Computed values

Crystal  Symmetry  Theory  Result
CaYON  P4/mmm  r2SCAN meta-GGA  me* (∥ ab) 0.21 mₑ; electron effective mass along [001] 1.7 mₑ
C12H8F3N3O  P-1  r2SCAN+rVV10  mn* at 10° to the bc-plane normal 7.2 mₑ; effective electron mass at 7° to the ab-plane normal 28 mₑ
C12H12BN8O4PbRe  P-1  r2SCAN+rVV10  electron effective mass at 9° from the a axis 24 mₑ
Sr2InF7  P21/c  r2SCAN meta-GGA  effective electron mass at 6° to the ab-plane normal 0.66 mₑ; conduction-band effective mass normal to that direction 0.60 mₑ
C11H6F5NO2  P-1  r2SCAN+rVV10  effective mass mn* for electrons 16° away from the c axis 0.84 mₑ; mn* at 17° to the bc-plane normal 3.6 mₑ
Rb3Hg2NiF9  P-3m1  r2SCAN+U  me* (∥ ab) 0.44 mₑ; electron effective mass along [001] 0.51 mₑ
GdI2  R3m  r2SCAN+rVV10  me* (∥ ab) 23 mₑ
PbInVCl6  P312  r2SCAN+U+rVV10  me* (∥ ab) 8.4 mₑ; electron effective mass along [001] 4.7 mₑ
Rb3K2AgBr6  C2/m  r2SCAN+rVV10  me*[010] 0.41 mₑ; conduction-band effective mass normal to that direction 0.40 mₑ
Sr2CaBiP  P4/mmm  r2SCAN+rVV10  me* (∥ ab) 0.059 mₑ; electron effective mass along [001] 0.17 mₑ
MnAs2Te4  C2/m  r2SCAN+rVV10  me*[010] 0.18 mₑ; electron effective mass at 10° from the a axis 0.33 mₑ; effective electron mass at 10° to the ab-plane normal 1.0 mₑ
Na2ZnRhF7  Imma  r2SCAN meta-GGA  me*[010] 2.0 mₑ; me* along a 2.0 mₑ; electron effective mass along [001] 14 mₑ
Ac2NiMnO6  C2/m  r2SCAN+U  me*[010] 0.76 mₑ; effective mass mn* for electrons 2° away from the c axis 0.78 mₑ; mn* at 2° to the bc-plane normal 0.87 mₑ
sainfeldite (Ca5(HAsO4)2(AsO4)2·4H2O)  -  r2SCAN meta-GGA  effective mass mn* for electrons 9° away from [101] 0.51 mₑ; me*[010] 0.52 mₑ; effective mass mn* for electrons 24° away from [10−1] 0.53 mₑ
ordered Ba0.8Ca0.2Te  R-3m  r2SCAN+rVV10  me* (∥ ab) 0.38 mₑ; electron effective mass along [001] 0.39 mₑ
KAlW2O8  P-3m1  r2SCAN meta-GGA  me* (∥ ab) 5.0 mₑ; electron effective mass along [001] 10 mₑ